DFT results

formula, symmetry, theory, result
Ba2Mo2O3(O2)F8, "P1, #1", r2SCAN, volume 15 Å³/atom
CaCdInCl5, "C2/c, #15", r²SCAN+rVV10, main component Vzz of the EFG tensor at Ca -1.77 ×10²¹ V/m²; electric field gradient asymmetry η at the calcium nucleus 0.19; absolute value of eQV_zz/h at the calcium nucleus 1.75 MHz; frequency of the uppermost Ca NQR line 0.373 MHz; main component Vzz of the EFG tensor at Cd -5.20 ×10²¹ V/m²; electric field gradient asymmetry η at the cadmium nucleus 0.20
BiCrTeO6, "P-31c, #163", r²SCAN+SOC, m_orb(Cr) for M ∥ [120] -0.033 μ_B
Hf3ZrS5Te3, "P3m1, #156", BEEF-vdW, DOS near EF (about ±0.4 eV) 0.287 states/eV per atom